Simulation summary

| compound | space group | case | theory | result |
|---|---|---|---|---|
| rhombohedral CaMgTi2O6 | R3 | - | r2SCAN | computed smallest valence-to-conduction band separation at the same k-point 4.01 eV |
| hafnon (HfSiO4) | - | under biaxial strain of +1% in the (110) plane | TASK | computed direct band gap 7.153 eV |